Task: estimate the r2SCAN result for CeNi₄PdH₇ [No. 216].
Answer: convex hull distance ΔE_hull 32 meV atom⁻¹, atomisation energy per atom 3.59 eV/atom, Fermi-level density of states 0.22 per eV per atom, γ_band 6.6 mJ/(mol K²) and mass density 7.55 g/cm^3

Task: estimate the PBEsol+DMFT result for VSi [No. 225].
Answer: Sommerfeld coefficient γ 6.298 mJ/(mol K²)

Task: estimate the r2SCAN result for Fe2Rh3Ir5 [C2/m].
Answer: convex hull distance ΔE_hull 30 meV atom⁻¹, atomisation energy per atom 6.21 eV/atom, Fermi-level density of states 0.82 per eV per atom, γ_band 19.4 mJ/(mol K²), mass density 16.7 g/cm^3 and ΔHf (incl. SOC) -0.085 eV/atom

Task: estimate the r2SCAN result for TlAgF3 [Pm-3m].
Answer: convex hull distance ΔE_hull 82 meV atom⁻¹, atomisation energy per atom 3.12 eV/atom, Fermi-level density of states 0.28 per eV per atom, γ_band 3.25 mJ/(mol K²), mass density 7.47 g/cm^3 and ΔHf (incl. SOC) -1.564 eV/atom

Task: estimate the r2SCAN+rVV10 result for Sr2IrBiN [P4/mmm].
Answer: convex hull distance ΔE_hull 67 meV atom⁻¹, atomisation energy per atom 4.54 eV/atom, Fermi-level density of states 0.43 per eV per atom, γ_band 5.10 mJ/(mol K²), mass density 8.00 g/cm^3 and ΔHf (incl. SOC) -0.784 eV/atom

Task: estimate the r2SCAN result for Ca₈In₂Al [No. 71].
Answer: convex hull distance ΔE_hull 45 meV atom⁻¹, atomisation energy per atom 2.58 eV/atom, Fermi-level density of states 0.36 per eV per atom, γ_band 9.3 mJ/(mol K²) and mass density 2.68 g/cm^3

Q: What does r2SCAN+rVV10 give for Ba₂Rh₂Ga [No. 166]?
A: The convex hull distance ΔE_hull is 16 meV atom⁻¹, the atomisation energy per atom is 4.28 eV/atom, the Fermi-level density of states is 0.33 per eV per atom, the γ_band is 3.90 mJ/(mol K²) and the mass density is 5.88 g/cm^3.

Q: What does r2SCAN give for CaAl₂ [No. 194]?
A: The convex hull distance ΔE_hull is 36 meV atom⁻¹, the atomisation energy per atom is 3.42 eV/atom, the Fermi-level density of states is 0.14 per eV per atom, the γ_band is 1.02 mJ/(mol K²) and the mass density is 2.30 g/cm^3.
Experimentally, CaAl2 (Fd-3m) has a density of 2.405 g/cm³ (X-ray density).

Q: What does r2SCAN give for MnPtRhO₆ [No. 163]?
A: The convex hull distance ΔE_hull is 169 meV atom⁻¹, the atomisation energy per atom is 4.52 eV/atom, the Fermi-level density of states is 0.36 per eV per atom, the γ_band is 7.65 mJ/(mol K²), the mass density is 8.33 g/cm^3 and the ΔHf (incl. SOC) is -1.041 eV/atom.

Q: What does r2SCAN give for Sm₂Ir₃Ge₅ [No. 72] (remark: 4f levels left out)?
A: The convex hull distance ΔE_hull is 0.0 meV atom⁻¹, the Fermi-level density of states is 0.34 per eV per atom, the γ_band is 8.1 mJ/(mol K²), the mass density is 11.3 g/cm^3 and the ΔHf (incl. SOC) is -0.807 eV/atom.

Q: What does r2SCAN give for ZrNi₂P₂ [No. 139]?
A: The convex hull distance ΔE_hull is 101 meV atom⁻¹, the atomisation energy per atom is 5.26 eV/atom, the Fermi-level density of states is 0.30 per eV per atom, the γ_band is 3.60 mJ/(mol K²) and the mass density is 6.97 g/cm^3.

Task: estimate the PBEsol+DMFT result for CoFe₂Si [No. 225].
Answer: Sommerfeld coefficient γ 84.52 mJ/(mol K²)

Q: What does PBEsol+DMFT give for Zr₂RuIn [No. 123] (at 4 GPa)?
A: The Sommerfeld coefficient γ is 8.208 mJ/(mol K²).

Q: What does r2SCAN+U give for K₂Zn₄Mn₂Si₄O₁₅ [No. 44]?
A: The vibrational entropy at 50 K is 43 J/(mol K), the vibrational entropy at 100 K is 154 J/(mol K), the vibrational entropy at 200 K is 367 J/(mol K), the vibrational entropy at 298 K is 543 J/(mol K), the vibrational entropy at 600 K is 929 J/(mol K) and the vibrational entropy at 1000 K is 1250 J/(mol K).

Q: What does r2SCAN give for IrPt2 [I4/mmm]?
A: The convex hull distance ΔE_hull is 82 meV atom⁻¹, the atomisation energy per atom is 6.08 eV/atom, the Fermi-level density of states is 1.74 per eV per atom, the γ_band is 12.27 mJ/(mol K²), the mass density is 21.58 g/cm^3 and the ΔHf (incl. SOC) is 0.077 eV/atom.

Task: estimate the r2SCAN+rVV10 result for amorphous Si95Zn5 oxide (remark: a learned potential made the glass).
Answer: vibrational entropy at 300 K 1.73 k_B per atom and E_ZPE 103 meV atom⁻¹

Q: What does r2SCAN give for Mg₄Ir₇As₆ [No. 229]?
A: The convex hull distance ΔE_hull is 6 meV atom⁻¹, the atomisation energy per atom is 4.85 eV/atom, the Fermi-level density of states is 0.35 per eV per atom, the γ_band is 13.9 mJ/(mol K²), the mass density is 11.75 g/cm^3 and the ΔHf (incl. SOC) is -0.481 eV/atom.

Q: What does PBEsol+DMFT give for TaZnPtNi [I-4m2]?
A: The Sommerfeld coefficient γ is 6.372 mJ/(mol K²).

Task: estimate the r2SCAN result for Ti₂Au₆In [No. 12].
Answer: convex hull distance ΔE_hull 55 meV atom⁻¹, atomisation energy per atom 3.93 eV/atom, Fermi-level density of states 0.37 per eV per atom, γ_band 7.74 mJ/(mol K²), mass density 14.65 g/cm^3 and ΔHf (incl. SOC) -0.361 eV/atom

Q: What does r2SCAN give for MoCoP₂ [No. 62]?
A: The convex hull distance ΔE_hull is 32 meV atom⁻¹, the atomisation energy per atom is 4.87 eV/atom, the Fermi-level density of states is 0.24 per eV per atom, the γ_band is 2.28 mJ/(mol K²) and the mass density is 7.08 g/cm^3.

Q: What does r2SCAN give for LaMg7Ag5 [Imm2]?
A: The convex hull distance ΔE_hull is 28 meV atom⁻¹, the atomisation energy per atom is 2.51 eV/atom, the Fermi-level density of states is 0.54 per eV per atom, the γ_band is 16.4 mJ/(mol K²) and the mass density is 5.22 g/cm^3.

Q: What does PBEsol+DMFT give for Ta₂MnFe [No. 123]?
A: The Sommerfeld coefficient γ is 16.760 mJ/(mol K²).

Q: What does r2SCAN give for TaNiPt [No. 40]?
A: The convex hull distance ΔE_hull is 1 meV atom⁻¹, the atomisation energy per atom is 6.68 eV/atom, the Fermi-level density of states is 0.38 per eV per atom, the γ_band is 2.70 mJ/(mol K²), the mass density is 16.51 g/cm^3 and the ΔHf (incl. SOC) is -0.587 eV/atom.

Task: estimate the PBEsol+DMFT at 600 K with a fixed double counting result for La12Co6Sn [Im-3] (double counting: fixed, bands: pbesol, kelvin: 600).
Answer: magnetic-ion share of the DMFT DOS at the gap edge where that share is smaller (0 if gapless or if a wide band sets the gap) 0.00 % and electronic heat capacity coefficient by DMFT 25 mJ/(mol K²)